Simulation summary

| Crystal | Space group | Functional | Result |
|---|---|---|---|
| CrBiBr6 | No. 5 | AM05+U+SOC | max. atomic spin moment ms 3.214 μ_B; largest single-atom μ_orb (magnitude) 0.026 μ_B |
| C12H8Br2N4Ni | No. 58 | r2SCAN+rVV10 | heat of formation 0.01 eV atom⁻¹ |
| Cu3Mg2Ca2 | No. 12 | r²SCAN | average Ca Bader charge 1.21 e; average Mg Bader charge 1.31 e; average Cu Bader charge -1.68 e |
| In2ZnRh4Y | No. 123 | r²SCAN | R at λ = 450 nm 51 %; R at λ = 550 nm 48 %; R at λ = 633 nm 56 %; R at λ = 650 nm 56 % |